First-principles data

monoclinic HgBiOSe in #5 / HSE06 hybrid DFT / calculated band gap 1.5 eV
Cr3Si-type V<sub>3</sub>Ni / r2SCAN+rVV10 / largest atomic moment 0.41 μB / magnetisation 0.00 T / size of the spin polarisation at Fermi level 0.00 % / lead of parallel spins over the best other order -6 meV per magnetic atom
orthorhombic V<sub>2</sub>WPd in #65 / r2SCAN meta-GGA / sizes of spin moments (with spin-orbit coupling, V) 1.03 μB
monoclinic Sr<sub>3</sub>CuAg in #12 / r2SCAN meta-GGA / mean Bader charge (Sr) 0.99 e / mean Bader charge (Cu) -1.29 e / mean Bader charge (Ag) -1.70 e